Simulation summary

[PBEsol] orthorhombic beta-lithium aluminate: volume of the conventional unit cell = 161.9 Å³, number of formula units Z = 4
[PBE] LiMnTe2 (No. 122): volume of the unit cell = 486.9 Å³, number of formula units Z = 4
[r2SCAN] GdYAl6 (No. 187): volume of the conventional unit cell = 158.2 Å³, number of formula units Z = 1
[SevenNet-0+D3(BJ) (machine-learned potential)] SrPbHf2O6 (Imm2): cell volume V = 275.8 Å³, number of formula units Z = 2
[vdW-DF3-opt2] NaCaSb (No. 189): unit cell volume (9 atoms) = 254.2 Å³
[PBEsol] K2CuSbI6 (No. 225): unit-cell volume (40 atoms) = 1512 Å³
[r2SCAN] InGaAlSb3 (No. 36): unit cell volume (Z = 4) = 745.7 Å³, volume per atom = 31.07 Å³
[PBE] calcium metatantalate (No. 26): unit-cell volume = 238.9 Å³, number of formula units Z = 2
[PBEsol] LiAg2Ga3O6 (C2/m): conventional cell volume = 279.2 Å³, number of formula units Z = 2, volume per atom = 11.63 Å³
[optB88-vdW] Zr3NbC4 (No. 65): unit cell volume (16 atoms) = 202.0 Å³, volume per atom = 12.63 Å³
[r2SCAN+U] Mg6MnV2O9 (No. 12): cell volume V = 347.4 Å³, number of formula units Z = 2
[LDA] MoSnS2Te2 (P-3m1): volume of the conventional unit cell = 130.0 Å³, number of atoms in the cell = 6
[r2SCAN+rVV10] NaAuS (No. 63): cell volume V = 268.0 Å³, number of formula units Z = 4, volume per atom = 22.33 Å³
[PBE] Ni3Au2Cd3 (No. 47): unit-cell volume = 128.2 Å³, number of atoms in the cell = 8, volume per atom = 16.03 Å³
[HSE06] In2BNP2 (No. 8): unit cell volume = 203.3 Å³, number of formula units Z = 2
[HSE06] Cu3TaTeSe2S (No. 8): cell volume (16 atoms) = 385.3 Å³